Simulation summary

formula, space group, system, theory, remark, result
CaMgGa6, "Pmm2, orthorhombic", -, DFT (r2SCAN), -, modulus of rigidity 15.2 GPa; Young's modulus E 41.7 GPa; ν 0.37; volumetric mass density 5.08 g/cm^3; bulk modulus −V(∂P/∂V) 53.8 GPa; universal anisotropy 2.9
SrAgAs, "P-62m, hexagonal", at 300 kelvin, DFT (r2SCAN), -, phonon frequency below which 50% of the heat is carried 38 1/cm; phonon frequency below which 90% of the heat is carried 137 1/cm
Hf2TiSnC4, "P3m1, trigonal", -, DFT (PBEsol), without LO-TO splitting, highest phonon wavenumber at q = 0 (without LO–TO splitting) 732 1/cm
wurtzite gallium nitride, -, Fe_Ga-C_N pair, hybrid DFT (HSE06), -, "binding energy (EF at midgap, positive if bound) 0.02 eV; binding energy (EF at the CBM, positive if bound) -0.47 eV; binding energy (neutral pair from neutral constituents, positive if bound) 0.83 eV"
Rb2TlInO4, P2/m, -, DFT (PBEsol), -, "lowest ω_opt(Γ) (< 0 if imaginary) 72.59 1/cm; relative permittivity εr (electronic contribution, averaged over directions) 4.672; orientationally averaged refractive index in the long-wavelength limit 2.162"
MnGa2MoO6, C2/c, -, r2SCAN+U, -, 44 component of the elastic stiffness tensor in Voigt notation 70.5 GPa; 55 component of the elastic stiffness tensor in Voigt notation 60.9 GPa; 66 component of the elastic stiffness tensor in Voigt notation 44.3 GPa; 15 component of the elastic stiffness tensor in Voigt notation -1.3 GPa; 25 component of the elastic stiffness tensor in Voigt notation 10.2 GPa; 35 component of the elastic stiffness tensor in Voigt notation -6.4 GPa
Na3Ce3GeS8, "R-3m, rhombohedral", -, r2SCAN+rVV10, -, Ce local moment 0.40 μB
PtGeO4, C2/m, electrons, HSE06 + spin-orbit coupling, -, thermopower at 300 K for a doping level of 1e+18 cm⁻³ -481 uV/K; thermopower at 300 K for a doping level of 1e+19 cm⁻³ -286 uV/K; thermopower at 300 K for a doping level of 1e+20 cm⁻³ -115 uV/K; thermopower at 300 K for a doping level of 1e+21 cm⁻³ -45 uV/K
Rb2ThSnTe4, P2/m, -, r2SCAN+rVV10, -, average electron effective mass 0.83 m0
BiMg2GaO6, "R3, rhombohedral", -, r2SCAN + spin-orbit coupling, -, SOC-induced valence-band spin splitting 11 meV; conduction-band spin splitting 0.00 meV
LaYO2Te, "I4mm, tetragonal", at 600 kelvin, DFT (r2SCAN), -, median mean free path of heat carriers 3.6 nm; median group velocity of heat-carrying phonons 2.5 km/s; median heat-carrier lifetime 2.0 ps
Ti3Rh2Cu, "Cmmm, orthorhombic", -, DFT (r2SCAN), -, bulk modulus 185 GPa
Ba3AlN3, "P6_3/m, hexagonal", elements: metals, hybrid DFT (HSE06), -, E_form of the lowest-energy stoichiometric antisite pair 3.26 eV
LaMgAg2, "R-3m, rhombohedral", -, DFT (r2SCAN), -, volume-normalized absorption cross section of a small nanosphere in water (400–700 nm) 29 μm²/μm³; volume-normalized absorption cross section of a small nanosphere in water (700–1350 nm) 6.4 μm²/μm³
Pd4Se, "Fdd2, orthorhombic", -, DFT (r2SCAN), -, ρλ product along the least favorable axis 36.2 ×10⁻¹⁶ Ω m²
"S-Ge-As glass (21 at.% Ge and 20 at.% As, balance S)", -, -, r2SCAN+rVV10, a learned potential made the glass, electronic dielectric constant εel 5.40; εs 7.53
BaIrGe2, "Cmcm, orthorhombic", -, DFT (r2SCAN), -, average volume per atom 22.9 Å3/atom
TiWAs, "P-62m, hexagonal", -, hybrid DFT (HSE06), doubtful: it includes the strain energy of another functional's geometry, heat of formation -0.52 eV per atom
Y2Zr3Ni4, "P2_1/c, monoclinic", -, DFT (r2SCAN), -, ρλ product along the least favorable axis 36.4 ×10⁻¹⁶ Ω m²
Sr2AcNbO6, "P2_1/c, monoclinic", -, DFT (r2SCAN), -, mean Bader atomic volume of strontium 17.0 Å³; mean Bader atomic volume of actinium 21.3 Å³; mean Bader atomic volume of niobium 9.0 Å³; mean Bader atomic volume of oxygen 15.2 Å³
Hf2TiSSe5, "Cm, monoclinic", -, DFT-LDA, doubtful: it includes the strain energy of another functional's geometry, heat of formation -1.30 eV per atom
Zr4CN, "I-4m2, tetragonal", -, DFT (r2SCAN), -, volumetric mass density 6.387 g/cm^3; mean nearest-neighbour distance 2.267 angstrom; lattice parameter along the a axis 4.577 angstrom; c-axis lattice parameter 9.700 angstrom; average distance from the Zr site to its 3 nearest neighbors 2.285 angstrom
Au2In2Se3S, "C2, monoclinic", -, DFT (r2SCAN), -, powder SHG coefficient 40.8 pm/V; largest second-harmonic generation d coefficient for all-parallel polarisations 67.3 pm/V; Miller δ 0.121 pm/V
"Ta3B2 (100)/Ti2AlN (0001) junction, coincidence cell 2", -, -, r2SCAN+rVV10, -, work of separation 4.92 J/m^2; minimum distance across the interface d_min 2.11 angstrom; work function of Ta3B2 minus that of Ti2AlN -0.298 eV
Na2In2IrO6, "C2/m, monoclinic", -, r2SCAN shifted to the HSE06 gap, -, calculated E_onset − Eg 0.28 eV; photon energy at which the direct absorption coefficient reaches 10 μm⁻¹ 1.53 eV; ideal solar cell efficiency for a 0.5 μm thick absorber with direct absorption only 21.6 %
VWTi2Si4, "Pmm2, orthorhombic", -, DFT (PBEsol), -, bulk resistivity at room temperature 20.7 uOhm cm
ordered Sn0.5Ge0.5Se, "P2_1/m, monoclinic", -, r2SCAN+rVV10, -, solar absorptivity of the opaque material 40 %; VLT (10 nm film) 9 %; width of the photon-energy range with hyperbolic dispersion 0.00 eV; mean imaginary dielectric constant ε₂ due to interband transitions at wavelengths of 800 to 2500 nm 18
Rh6Pt3Sn, R-3m, -, DFT (r2SCAN), -, modulus of rigidity 94 GPa; Young's modulus E 250 GPa
CdMnSi, "P4/nmm, tetragonal", -, hybrid DFT (HSE06), not the ground state, electronic DOS in a window of about ±0.2 eV centered on the Fermi energy 0.335 states/eV per atom; spin polarisation of the electronic states near the Fermi level -26.63 %; largest single-site spin moment (m_max) 4.183 μB
Hf2Zn2Al, "P4/mbm, tetragonal", -, DFT (r2SCAN), -, "plasma frequency 3.47 eV; root-mean-square Fermi velocity 4.21 ×10⁵ m/s; ρ0λ product 18.2 ×10⁻¹⁶ Ω m²; ωp,min 3.22 eV; largest principal value of ωp 3.91 eV; product of bulk resistivity and mean free path (ρ0λ) along the optimal axis 12.9 ×10⁻¹⁶ Ω m²"
beta-silicon nitride, "P6_3/m, hexagonal", V_N-Si_N pair, hybrid DFT (HSE06), -, total magnetization for charge state q = +3 1 μB; total magnetization for charge state q = +2 0 μB; total magnetization for charge state q = +1 1 μB; total magnetization for charge state q = 0 0 μB; total magnetization for charge state q = -2 0 μB; total magnetization for charge state q = -3 1 μB
LiSmO2, "P2_1/c, monoclinic", at 300 kelvin, DFT (r2SCAN), -, phonon frequency below which 50% of the heat is carried 53 1/cm; phonon frequency below which 90% of the heat is carried 348 1/cm